First-principles data

With r2SCAN+rVV10, we obtain for ML α-In2Se3 (tetrahedral In down) on an As (0001) electrode a unrelaxed work of separation of 0.231 J/m², a spacing of 3.369 Å, a work function of the contact of 4.713 eV and a change of vacuum level on adding the sheet of 1.334 eV.